Computed values

compound	symmetry	functional	remark	result
InGa3N4	Pm-3m	DFT-PBE	-	unit cell volume (8 atoms) 85.98 Å³; volume per atom 10.75 Å³
Ti3PtS8	R-3m	PET-OMat-S+D3(BJ) (machine-learned potential)	-	unit-cell volume (hexagonal axes, 36 atoms) 676.3 Å³; volume per atom 18.79 Å³
Zr2FeIr3	R-3m	DFT-r2SCAN	-	cell volume (hexagonal axes) 293.9 Å³; number of atoms in the cell 18; volume per atom 16.33 Å³
TaVGa2	Amm2	r2SCAN+SOC	-	conventional cell volume 122.5 Å³; number of formula units Z 2; volume per atom 15.31 Å³
TaSn3S4Se4	Pm	rVV10	-	unit cell volume (Z = 1) 304.4 Å³
Mn2IrB2	Cmmm	DFT-HSE06	-	cell volume V (Z = 2) 106.1 Å³
LiSiB6	Cmce	r2SCAN+rVV10	-	conventional cell volume (64 atoms) 561.9 Å³
Cs3Tl3Cr2Se6	P-62m	DFT-PBE	-	conventional cell volume (Z = 1) 544.3 Å³
KBeAs	Pnma	DFT-HSE06	-	cell volume V (12 atoms) 295.0 Å³
KHBr2	I4/mcm	WC	-	unit cell volume 437.0 Å³; number of atoms in the cell 16; volume per atom 27.31 Å³
GeSi4C5	P3m1	DFT-r2SCAN	-	volume of the conventional unit cell 106.4 Å³; number of formula units Z 1
ZnHfO3	R-3c	DFT-r2SCAN	-	unit cell volume (hexagonal axes) 354.0 Å³; number of atoms in the cell 30; volume per atom 11.80 Å³
BaCaTi2O6	Amm2	DFT-r2SCAN	-	cell volume (20 atoms) 245.0 Å³; volume per atom 12.25 Å³
Na2V3O6	Cm	DFT-r2SCAN	-	cell volume V 247.1 Å³; number of formula units Z 2
CaZr2Ni2	I4/mmm	r2SCAN-L	-	cell volume V 204.7 Å³; number of formula units Z 2
Rb2NaAlBi2	Ibam	r2SCAN+rVV10	-	conventional cell volume (Z = 4) 861.6 Å³
Ca2La3Ir2	C2/m	DFT-r2SCAN	-	cell volume V (14 atoms) 426.6 Å³
Cd2GeSiAs3P	P1	DFT-r2SCAN	-	unit cell volume 191.0 Å³; number of atoms in the cell 8
Mn5Os	P1	DFT-HSE06	doubtful: it relaxed to a cell whose proportions differ from the given one's by over 8%	unit cell volume 65.60 Å³; number of atoms in the cell 6
AgIn2	R3m	DFT-PBE	-	cell volume (hexagonal axes, 9 atoms) 214.1 Å³; volume per atom 23.79 Å³
YZrSb2	C2/m	vdW-DF3-opt1	-	unit-cell volume 210.7 Å³; number of formula units Z 2
Ir2PtNiSi4	Pm	SevenNet-0 (machine-learned potential)	-	unit cell volume (8 atoms) 114.3 Å³; volume per atom 14.29 Å³
Pb4S3Te	Cmmm	PET-MAD-S 1.6 (machine-learned potential)	-	cell volume V (16 atoms) 461.2 Å³
metallic silver (Ag)	R-3m	PET-OMat-S (machine-learned potential)	-	volume of the unit cell (hexagonal axes, 9 atoms) 160.4 Å³
Zr2SiGe	Pmmm	PET-OMAD-S (machine-learned potential)	-	volume of the unit cell 72.24 Å³; number of atoms in the cell 4
FePt4Co2Ni	P-4m2	DFT-PBE	-	cell volume 108.6 Å³; number of atoms in the cell 8; volume per atom 13.58 Å³
Nb6SbAl	Pm-3	PET-MAD-S 1.6 (machine-learned potential)	-	unit cell volume (Z = 1) 144.9 Å³
Hg2Se	P-3m1	r2SCAN+rVV10	-	volume of the conventional unit cell 71.91 Å³; number of atoms in the cell 3
In5P2As2Sb	Imm2	DFT (LDA)	-	volume of the unit cell 551.9 Å³; number of atoms in the cell 20; volume per atom 27.60 Å³
La2Pt8Ge	Amm2	DFT-r2SCAN	-	cell volume V 418.9 Å³; number of formula units Z 2; volume per atom 19.04 Å³
TiNbGa2	P4/mmm	PET-OMAD-S (machine-learned potential)	-	volume of the unit cell (4 atoms) 62.11 Å³
ScHf5S8	C2/m	DFT-r2SCAN	-	unit cell volume 534.0 Å³; number of atoms in the cell 28